DFT results

crystal; symmetry; functional; remark; result
TaN (10-10) [P-62m]/Si3N4 (10-10) [P6_3/m] interface; -; r2SCAN+rVV10; this method failed a lab check: work of separation; W_sep 4.25 J m⁻²
Ba2Pd3PtGa4; P-4m2; DFT-r2SCAN; -; calculated energy gap including spin-orbit interaction 0.00 eV
zinc-blende MgS; -; a thermal average over PBEsol's bands (fitted to HSE06's, with spin-orbit coupling); -; valence-band conductivity effective mass based on HSE06 bands 1.775 m₀
Sc2AsS; #194; DFT-r2SCAN; -; D(E) averaged from about 0.2 eV below to about 0.2 eV above E_F 0.453 states/eV per atom